Simulation summary

Task: estimate the r2SCAN+rVV10 result for amorphous 58.8Y2O3-9.2Al2O3-16.8ZrO2-15.1HfO2 (mol%) (remark: a learned potential made the glass).
Answer: harmonic heat capacity at 500 K 0.506 J/g·K and harmonic heat capacity at 600 K 0.521 J/g·K

Q: What does r2SCAN+rVV10 give for C10H20F2N2O2Si2 in P21/c?
A: The average N Bader charge is -1.31 e, the average H Bader charge is 0.04 e, the average Si Bader charge is 3.04 e, the average C Bader charge is 0.01 e, the average O Bader charge is -1.29 e and the average F Bader charge is -0.89 e.

Task: estimate the DFT-r2SCAN result for ZnCd3C4N8 in R-3m.
Answer: cell volume per atom 13 A^3/atom

Q: What does DFT-HSE06 give for CrTiV2O6 (chromium titanium vanadium oxide) in R3, no. 146?
A: The calculated E_g (direct) is 1.62 eV.

Q: What does DFT-r2SCAN give for the Pd-Cu-Bi compound Pd4Cu3Bi in P4/mmm, no. 123?
A: The shear modulus G is 41.9 GPa, the modulus of elasticity in tension is 115 GPa, the lateral contraction ratio ν is 0.37, the density is 11.5 g cm⁻³, the bulk modulus is 150 GPa and the universal anisotropy is 1.1.

Q: What does DFT-r2SCAN give for the Zr-Pt-Al compound ZrPt4Al3 in R-3m, no. 166?
A: The E_form is -1.1 eV per atom.

Q: What does DFT-r2SCAN give for CuScOTe in P4/nmm, no. 129?
A: The n(Te 5s) per atom summed over filled states is 1.8, the tellurium 5s band centre (filled states only, valence band top at zero) is -12.10 eV, the n(Te 5p) per atom summed over filled states is 4.8 and the tellurium 5p band centre (filled states only, valence band top at zero) is -3.58 eV.

Task: estimate the r2SCAN with spin–orbit coupling result for electrons in ZrOSe in P213, no. 198.
Answer: Seebeck coefficient α for a doping density of 1e+18/cm³ at 900 K -774 μV/K, Seebeck coefficient α for a doping density of 1e+19/cm³ at 900 K -575 μV/K, Seebeck coefficient α for a doping density of 1e+20/cm³ at 900 K -377 μV/K and Seebeck coefficient α for a doping density of 1e+21/cm³ at 900 K -184 μV/K

Q: What does r2SCAN+rVV10 give for ZnSnF6 (zinc tin fluoride) in R-3, no. 148?
A: The E_form is -2.7 eV per atom.

Task: estimate the r2SCAN+rVV10 result for Zn3(TeO3)2Cl2 in C2/m, no. 12.
Answer: E_form -1.3 eV per atom

Task: estimate the r2SCAN with HSE06 band edges result for N vacancy in InGaN2 in Pmc21 (site 2b at 0.5 0.36 0.14, in equilibrium with the phases into which the crystal would decompose) (remark: further charges may be stable).
Answer: defect formation energy E^f for a mid-gap Fermi level 0.76 eV

Q: What does DFT-r2SCAN give for MgNi2Ge2 (magnesium nickel germanide) in I4/mmm, no. 139?
A: The width of the hyperbolic frequency range is 0.00 eV and the mean imaginary part of the interband dielectric function from 800 to 2500 nm is 34.

Task: estimate the DFT-HSE06 result for Zn vacancy in MgZnSeS in R3m (remark: further charges may be stable).
Answer: transition level ε(0/2+) measured from the VBM 0.59 eV, transition level ε(0/2+) measured down from the CBM 2.43 eV, transition level ε(−/0) measured from the VBM 1.02 eV, transition level ε(−/0) measured down from the CBM 2.00 eV, transition level ε(2−/−) measured from the VBM 1.14 eV and transition level ε(2−/−) measured down from the CBM 1.88 eV

Task: estimate the r2SCAN+rVV10 result for Cs2H2Te in C2/c.
Answer: conduction-band effective mass 0.56 m0

Q: What does DFT-r2SCAN give for Y2PdCuAl4 in Amm2?
A: The shear modulus G is 58.7 GPa, the modulus of elasticity in tension is 146 GPa, the lateral contraction ratio ν is 0.24, the density is 5.11 g cm⁻³, the bulk modulus is 91.7 GPa and the universal anisotropy is 0.79.

Q: What does r2SCAN+rVV10 with HSE06 band edges give for a Hg self-interstitial in Ag2HgI4 (silver mercury iodide) in P-42m, no. 111 (remark: further charges may be stable)?
A: The ZPL of the conduction-band-to-defect transition (initial charge state +2) is 1.05 eV and the Franck–Condon shift for electron capture at charge +2 is 0.64 eV.

Task: estimate the strained cells' stresses (r2SCAN+U) result for Rb2W2O7 in P21/c.
Answer: longitudinal (P-wave) modulus fed into AMSET 101 GPa

Task: estimate the PBEsol+DMFT result for RuRhFe2P4 in Pm.
Answer: largest long-lived d-shell local moment in the paramagnetic state 0.207 μB, largest unscreened (instantaneous) d-shell local moment 1.638 μB and m*/m_band 1.301

Task: estimate the r2SCAN+rVV10 result for C12H10Cl2N4Zn in C2/c, no. 15.
Answer: electric field gradient V_zz at Zn 2.67 ×10²¹ V/m², Zn-site field-gradient asymmetry parameter 0.55, Zn quadrupolar coupling constant C_Q (absolute value) 7.87 MHz, Zn NQR frequency ν_NQR (highest line) 2.24 MHz, electric field gradient V_zz at Cl 10.3 ×10²¹ V/m² and Cl-site field-gradient asymmetry parameter 0.11

Task: estimate the DFT-r2SCAN result for In7Ga3 in P-1.
Answer: bare plasma frequency ω_pl 6.16 eV, v_F,rms 9.89 ×10⁵ m/s, electrical resistivity times electron MFP 13.8 ×10⁻¹⁶ Ω m², smallest intraband plasma frequency 5.17 eV, highest plasma frequency ω_p in any direction 7.04 eV and resistivity × MFP along the best axis 11.3 ×10⁻¹⁶ Ω m²

Task: estimate the DFT-r2SCAN result for the (110) surface of CaAu4Si2 in Cmmm (ending in Ca over Au).
Answer: electron work function 2.9 eV

Q: What does DFT-r2SCAN give for the SrHf(BO3)2 (01-12) surface in R-3, no. 148 (top layer O, then B, O, O and SrHf, from the bulk band edges)?
A: The CBM depth below vacuum is 1.8 eV.

Q: What does HSE12 give for Ga2BAs3 in I-4m2, no. 119 (biaxially strained by +3% in the (001) plane, cell otherwise fixed)?
A: The calculated E_g^dir is 1.407 eV.

Task: estimate the DFT-r2SCAN result for α-Ta2C in P-3m1.
Answer: average linear thermal expansion coefficient at room temperature 4.4 ×10⁻⁶ K⁻¹, linear thermal expansivity α averaged over the range 300–1000 K 5.0 ×10⁻⁶ K⁻¹, coefficient of thermal expansion at room temperature in the full quasiharmonic approximation 4.4 ×10⁻⁶ K⁻¹, Grüneisen parameter γ at room temperature 1.47, thermal pressure coefficient at room temperature 3.5 MPa/K and zero-point volume expansion 0.35 % of volume
Experimentally, it has a linear thermal expansion coefficient of 7.8 10⁻⁶/K.